Computed values

compound & space group & theory & heat of formation [eV/atom] \\
\hline
CaYNi$_4$Sn$_2$ & #187 & DFT (r2SCAN) & -0.40 \\